First-principles data

| crystal | symmetry | theory | hardness parameter κ | theoretical (BH)_max [kJ/m³] | μ₀M_spin [T] |
|---|---|---|---|---|---|
| ScNi₄ | C2/m, monoclinic | r²SCAN + SOC | 1.92 | 8 | 0.20 |